crystal  symmetry  method  result
Nb3AlCN3  Pmm2  DFT (PBE)  unit-cell volume 83.85 Å³; number of atoms in the cell 8
HfOsP  P-62m  r2SCAN meta-GGA  cell volume 135.3 Å³; number of formula units Z 3; volume per atom 15.03 Å³
Ba2GeO4  I4/mmm  r2SCAN meta-GGA  cell volume 208.0 Å³; number of atoms in the cell 14
PbCd5Se6  C2/m  SCAN+rVV10  unit cell volume (Z = 2) 566.4 Å³; volume per atom 23.60 Å³